compound, space group, case, method, remark, result
AlVC₂, "R3̄m, #166", lattice parameters set to AlNbC₂ values, PBEsol, -, "density of states within about 0.2 eV of the Fermi level 0.297 states/eV per atom; mean Fermi velocity 4.508 10⁵ m/s; Drude plasma energy (mean over directions) 4.093 eV; Drude plasma energy (in the basal plane) 4.136 eV; Drude plasma energy (along c) 4.007 eV; resistivity times mean free path, ρλ (mean over directions) 14.98 10⁻¹⁶ Ω m²"
Cu2GaTe3, Imm2, -, r²SCAN+rVV10, -, density 6.16 g/cm³; energy above competing phases -2 meV/atom; cohesive energy 3.37 eV/atom; states at Fermi level 0.42 per eV per atom
Se3Cl2, P21/c, -1.2% uniaxial strain along [100], SCAN, doubtful, hole mass (harmonic mean over directions) 2.413 m_e
HfZr₃Ni₄Sn₄, "P4̄3m, #215", -, PBEsol, -, formation energy -0.74 eV/atom
ZnCl₂, "Pnma, #62", -, r²SCAN, -, net magnetic moment 0.00 μB/atom
Rb₂InSn₃O₈, "R3̄m, #166", -, r²SCAN, -, calculated band gap 0.00 eV
CsHBr₂Cl₂, "C2/m, #12", -, vdW-DF-cx, -, net magnetic moment 0.00 μB/atom
PtCuB, Cmmm, -, "a learned potential, which relaxed it where DFT didn't", -, "volume, as a learned potential alone relaxes it 12.90 Å³ per atom; formation energy, as a learned potential alone relaxes it 0.030 eV per atom; energy above rivals, as a learned potential alone relaxes it 184 meV per atom"